Computed values

Q: What does PET-MAD-S 1.6 (machine-learned potential) give for Al3 As4 Bi1 In2 [I-4m2]?
A: The Hill shear modulus is 29.48 GPa, the Hill Young's modulus EH is 75.61 GPa, the second-order elastic constant C11 is 100.5 GPa, the second-order elastic constant C12 is 27.37 GPa, the second-order elastic constant C13 is 45.27 GPa and the second-order elastic constant C33 is 84.29 GPa.

Q: What does DFT (PBEsol) give for KTlIn2Cl4 [P2/m]?
A: The Hill shear modulus is 7.13 GPa, the Hill Young's modulus EH is 19.30 GPa, the Poisson's ratio νH in the Hill approximation is 0.354, the vL (polycrystal) is 2.769 km/s and the transverse sound velocity vt of the polycrystalline aggregate is 1.318 km/s.

Task: estimate the PET-OMat-S (machine-learned potential) result for Mg2MnAs2O8 [P-1].
Answer: Hill shear modulus 31.57 GPa, Hill Young's modulus EH 82.17 GPa, Poisson's ratio νH in the Hill approximation 0.301, vL (polycrystal) 5.452 km/s, transverse sound velocity vt of the polycrystalline aggregate 2.906 km/s and θD from the mean sound velocity 410.8 K

Task: estimate the PET-MAD-S 1.6 (machine-learned potential) result for As4 B2 In3 Sb1 [Cm].
Answer: Hill shear modulus 39.91 GPa, Hill Young's modulus EH 99.95 GPa, Poisson's ratio νH in the Hill approximation 0.252, HV (empirical estimate) 6.027 GPa, vL (polycrystal) 4.567 km/s and transverse sound velocity vt of the polycrystalline aggregate 2.629 km/s

Task: estimate the PET-OMat-S (machine-learned potential) result for La2 P2 Pd1 Pt1 [P-6m2].
Answer: Hill shear modulus 42.00 GPa, Hill Young's modulus EH 111.4 GPa, second-order elastic constant C11 184.8 GPa, second-order elastic constant C12 95.15 GPa, second-order elastic constant C13 69.75 GPa and second-order elastic constant C33 139.3 GPa

Task: estimate the MACE-MPA-0 (machine-learned potential) result for BaGa3Al [I4mm].
Answer: Hill shear modulus 28.57 GPa, Hill Young's modulus EH 71.56 GPa, second-order elastic constant C11 78.56 GPa, second-order elastic constant C12 29.66 GPa, second-order elastic constant C13 36.30 GPa and second-order elastic constant C33 71.58 GPa

Q: What does DFT (PBEsol) give for beta1-potassium hexafluorouranate(IV)?
A: The Hill shear modulus is 21.45 GPa, the Hill Young's modulus EH is 56.15 GPa, the largest local spin magnetic moment μ_spin is 1.671 μ_B, the Poisson's ratio νH in the Hill approximation is 0.309, the vL (polycrystal) is 3.851 km/s and the transverse sound velocity vt of the polycrystalline aggregate is 2.025 km/s.

Q: What does DFT (PBEsol) give for Ag1 Li1 O4 Rb2 Th1 [Cm]?
A: The Hill shear modulus is 21.56 GPa, the Hill Young's modulus EH is 56.64 GPa, the highest zone-center phonon frequency of the computed cell is 607.2 cm^-1, the Poisson's ratio νH in the Hill approximation is 0.314, the vL (polycrystal) is 3.581 km/s and the transverse sound velocity vt of the polycrystalline aggregate is 1.866 km/s.

Task: estimate the PET-MAD-S 1.6 (machine-learned potential) result for Al1 Cu1 Zn2 [P63/mmc].
Answer: Hill shear modulus 21.41 GPa, Hill Young's modulus EH 59.68 GPa, second-order elastic constant C11 142.7 GPa, second-order elastic constant C12 102.4 GPa, second-order elastic constant C13 49.90 GPa and second-order elastic constant C33 158.6 GPa

Task: estimate the MACE-MPA-0 (machine-learned potential) result for Sc3ZrPd2 [P4/mmm].
Answer: Hill shear modulus 36.53 GPa, Hill Young's modulus EH 95.85 GPa, second-order elastic constant C11 136.3 GPa, second-order elastic constant C12 52.98 GPa, second-order elastic constant C13 68.35 GPa and second-order elastic constant C33 113.3 GPa

Task: estimate the MACE-MPA-0 (machine-learned potential) result for Cu1 F8 Mg2 Sr1 [Cmmm].
Answer: Hill shear modulus 29.72 GPa, Hill Young's modulus EH 77.40 GPa, Poisson's ratio νH in the Hill approximation 0.302, vL (polycrystal) 5.443 km/s, transverse sound velocity vt of the polycrystalline aggregate 2.897 km/s and θD from the mean sound velocity 402.3 K

Task: estimate the SevenNet-0 (machine-learned potential) result for Mo3 Nb2 W4 [P-3m1].
Answer: Hill shear modulus 38.97 GPa, Hill Young's modulus EH 111.5 GPa, second-order elastic constant C11 320.8 GPa, second-order elastic constant C12 247.8 GPa, second-order elastic constant C13 233.3 GPa and second-order elastic constant C33 322.5 GPa